ScMnRh2 (P4/mmm); r²SCAN; on-site magnetic moment m_Sc: -0.09 Bohr magnetons; on-site magnetic moment m_Mn: 4.01 Bohr magnetons; on-site magnetic moment m_Rh: 0.37 Bohr magnetons
Pd5Cu (C2/m); r²SCAN; on-site magnetic moment m_Cu: 0.05 Bohr magnetons
Na3NpCl6 (R-3); r²SCAN+U; on-site magnetic moment m_Np: 3.71 Bohr magnetons
Pt<sub>2</sub>CoFe (Pmm2); r²SCAN; on-site magnetic moment m_Fe: 3.32 Bohr magnetons; on-site magnetic moment m_Co: 2.18 Bohr magnetons
Ba4MnTa3O12 (Im-3m); r²SCAN+U; on-site magnetic moment m_Mn: 4.20 Bohr magnetons; on-site magnetic moment m_Ta: -0.10 Bohr magnetons
InNiTi<sub>4</sub>N<sub>2</sub> (P-6m2); r²SCAN; on-site magnetic moment m_Ni: 0.14 Bohr magnetons
VLi<sub>2</sub>KCl<sub>6</sub> (R-3); r²SCAN+U+rVV10; on-site magnetic moment m_V: 1.75 Bohr magnetons
MoCrO<sub>4</sub> (I4<sub>1</sub>md); r²SCAN+U; on-site magnetic moment m_Cr: 2.41 Bohr magnetons; on-site magnetic moment m_Mo: 0.67 Bohr magnetons
Co<sub>8</sub>Mn<sub>4</sub>Ge<sub>3</sub>Si (R-3m); r²SCAN; on-site magnetic moment m_Si: -0.07 Bohr magnetons
NbTlKCl<sub>6</sub> (P-31c); r²SCAN+rVV10; on-site magnetic moment m_Nb: 0.64 Bohr magnetons
Ni<sub>3</sub>Fe<sub>2</sub>Ca (P6/mmm); r²SCAN; on-site magnetic moment m_Ca: -0.09 Bohr magnetons; on-site magnetic moment m_Fe: 3.00 Bohr magnetons; on-site magnetic moment m_Ni: 0.75 Bohr magnetons
NpSr<sub>3</sub>Na<sub>2</sub>O<sub>6</sub> (C2/m); r²SCAN+U; on-site magnetic moment m_Np: 2.65 Bohr magnetons
Cr<sub>4</sub>GeC<sub>2</sub>As (P-6m2); r²SCAN; on-site magnetic moment m_Ge: 0.10 Bohr magnetons; on-site magnetic moment m_As: -0.13 Bohr magnetons
MoGdB<sub>4</sub> (Pbam); r²SCAN; on-site magnetic moment m_Gd: 6.97 Bohr magnetons
PuPa<sub>2</sub>Ba<sub>3</sub>As<sub>6</sub> (C2/m); r²SCAN+rVV10; on-site magnetic moment m_Pa: 0.18 Bohr magnetons; on-site magnetic moment m_Pu: 4.88 Bohr magnetons
ZnNiLa<sub>4</sub> (P2<sub>1</sub>/m); r²SCAN; on-site magnetic moment m_Zn: -0.04 Bohr magnetons